Crystal, Symmetry, Case, Functional, Remark, Result, measured
hexagonal NiNb3S6, P6322, -, r2SCAN, -, B0 88 GPa, -
LaLuO3 (100) with a BiOBr (001) overlayer, -, -, r²SCAN+rVV10, -, work per unit area to separate the interface into two free surfaces 0.319 J/m2; closest atomic contact across the interface 2.91 angstrom; interfacial dipole 0.0317 eV, -
tetragonal Ba3LaB24(114) surface, P4/mmm, "outermost layer 12 B, subsurface Ba3La", r2SCAN, -, WF 3.80 eV, -
orthorhombic Sn2IF3, Cmcm, p-type conduction, r²SCAN + spin-orbit coupling, -, largest ratio of power factor to scattering time at 300 K 12 ×10¹⁰ W/(m K² s); largest ratio of power factor to scattering time at 600 K 28 ×10¹⁰ W/(m K² s); largest ratio of power factor to scattering time at 900 K 41 ×10¹⁰ W/(m K² s), -
hexagonal NaBeAs, P63/mmc, electron carriers, r²SCAN + spin-orbit coupling, -, thermopower at 900 K for a doping level of 1e+18 cm⁻³ -755 μV K⁻¹; thermopower at 900 K for a doping level of 1e+19 cm⁻³ -557 μV K⁻¹; thermopower at 900 K for a doping level of 1e+20 cm⁻³ -360 μV K⁻¹; thermopower at 900 K for a doping level of 1e+21 cm⁻³ -174 μV K⁻¹, -
orthorhombic ZnTiO3, Cmc21, -, rigid-ion Morse (force field), doubtful: it relaxed to a cell whose proportions differ from the given one's by over 8%, lowest zone-center optical phonon frequency (negative if imaginary) 65.07 cm⁻¹, -
hexagonal In2Te3, P61, -, HSE06, -, computed electronic band gap 1.54 eV, "In2Te3 (sphalerite, high-temperature, F-43m): band gap 1.0 eV (298 K, approximate)"
trigonal Ra3EuNb2O9, P-3m1, -, r²SCAN+U, -, Curie temperature TC 1.0 K; mean-field ordering temperature 1.3 K; Curie-Weiss temperature θCW 1.3 K; spin wave (SW) bandwidth WSW 0.13 meV; spin-wave exchange stiffness D 0.84 meV Å²; micromagnetic exchange constant 0.01 pJ/m, -
orthorhombic CaNiGa4, Cmcm, -, r2SCAN, -, small-sphere absorption in water over the 400–700 nm range 14 μm²/μm³; small-sphere absorption in water over the 700–1350 nm range 3.7 μm²/μm³, -
trigonal CsNiRhBr6, P312, -, r²SCAN+U+rVV10, -, magnetic moment on the nickel atom 1.64 Bohr magnetons; magnetic moment on the bromine atom 0.04 Bohr magnetons, -
BiSc3S2Te4, R3m, -, rVV10, -, lowest zone-center optical phonon frequency (negative if imaginary) 17.87 cm⁻¹, -
monoclinic CsScGeS3, P21/m, temperature: 600 K, r²SCAN+rVV10, -, cubic-to-harmonic force ratio in percent at classical thermal displacements 28; four-phonon percentage of the total scattering rate of heat-carrying phonons 14; off-diagonal contribution to lattice thermal conductivity in percent 22, -
tetragonal NbCo4Ge6, I-42m, -, PET-OMat-S (machine-learned potential), -, volume per atom 14.9 Å³ per atom, -
tetragonal CsNa2Cd2Cl7, I4/mmm, -, r²SCAN+rVV10, -, volume per atom 25.6 Å³ per atom, -
tetragonal AgCuHgGeSe4, I-4, -, r2SCAN, -, lowest zone-center optical phonon frequency (negative if imaginary) 24.35 cm⁻¹, -
orthorhombic TiSn3O8, Cmmm, -, r2SCAN, -, r2SCAN electronic dielectric constant 4.66, -
tetragonal Mg2Mn2Ti, I4/mmm, -, MACE-MPA-0 (machine-learned potential), -, G_VRH 41.85 GPa; Young's modulus (Voigt–Reuss–Hill average) 98.98 GPa; C11 110.6 GPa; C12 27.13 GPa; C13 32.10 GPa; C33 71.49 GPa, -
Rb2ZrI3Br3, R-3m, 2 + 2 superlattice, r²SCAN0, -, computed electronic band gap 3.93 eV, -
tetragonal CuAgAu2, P4/mmm, -, r2SCAN, -, electrical resistivity along the a axis at 300 K 2.7 μΩ cm; resistivity ρc at T = 300 K 3.7 μΩ cm, -
rhombohedral BaSrO2, R-3m, "substitutional F on the O site (F_O), under the most favorable growth conditions for the defect", r²SCAN with HSE06 band edges, further charges may be stable, defect formation energy with EF halfway between the VBM and CBM -1.29 eV, -
orthorhombic Sr2Pd2Ga, Fdd2, -, r2SCAN, -, spectral reflectance R(λ) at 450 nm 42 %; spectral reflectance R(λ) at 550 nm 56 %; spectral reflectance R(λ) at 633 nm 59 %; spectral reflectance R(λ) at 650 nm 60 %, -
hexagonal PbTe, P63/mmc, "(11-20) biaxial strain, ε = +1.2%", HSE06, -, computed min. direct gap 0.580 eV, "unstrained PbTe (rocksalt, Fm-3m): smallest direct gap 0.32 eV (300 K)"
MgBr2/MoxW1−xSe2 (x = 0.25) vdW heterojunction, -, -, r²SCAN+rVV10, -, binding energy Eb 12.3 meV/Å^2; d_int 3.60 angstrom; interfacial dipole -0.0862 eV, -
LaBi5O9, Cm, -, r²SCAN+rVV10, has imaginary modes; without LO-TO splitting, highest phonon wavenumber at q = 0 (without LO–TO splitting) 611 cm⁻¹, -
zinc-blende GaP, -, Si-vacancy pair (Si_Ga–V_Ga), HSE06, Si_Ga–v_Ga can rearrange into a lower defect; another spin is within 0.1 eV, total magnetisation (charge state +1) 3 Bohr magnetons; total magnetisation (charge state 0) 2 Bohr magnetons, -
La6TeBr8, R-3, -, r²SCAN+rVV10, -, number of electrons in occupied 5d states per La atom 2.1; barycentre of the filled part of the La 5d band referenced to the Fermi energy -3.15 eV; number of electrons in occupied 4f states per La atom 0.2; barycentre of the filled part of the La 4f band referenced to the Fermi energy -2.01 eV; number of electrons in occupied 5s states per Te atom 1.5; barycentre of the filled part of the Te 5s band referenced to the Fermi energy -12.39 eV, -
cubic Li2AuSn, F-43m, -, r2SCAN, -, rigidity modulus 27.9 GPa; elastic modulus 73.3 GPa; Poisson coefficient 0.31; calculated density 8.05 g cm⁻³; bulk modulus under hydrostatic loading 65.0 GPa; A^U 3.6, -
trigonal LaZrPt2Ge2, P-3m1, -, PBEsol, -, computed electronic band gap 0.00 eV, -
beta-Li3PO4, Pmn21, -, r2SCAN, signs depend on the cell's orientation, r33 Pockels coefficient 0.98 pm/V; r13 Pockels coefficient -0.40 pm/V; r23 Pockels coefficient -0.31 pm/V; r51 Pockels coefficient -0.28 pm/V; r42 Pockels coefficient -0.20 pm/V, -
Pt/ZnO (000-1) Schottky contact, -, -, r²SCAN with HSE06 band edges, this method failed its lab check, electron barrier height 0.56 eV; hole barrier height 1.94 eV, "Pt on ZnO: Schottky barrier for electrons 0.75 eV ((10-10) face, n-type)"
rhombohedral Sr2NCl, R-3m, temperature: 300 K, r2SCAN, -, intragranular κ_lat along the a axis (grain size 100 nm) 4.2 W/mK; lattice contribution to the thermal conductivity along b within one grain of size 100 nm 4.2 W/mK; κL ∥ c (within one 100 nm grain) 1.8 W/mK, -
orthorhombic Rb2Co2RhS4, Fmmm, -, r2SCAN, -, formation energy -0.83 eV/atom, -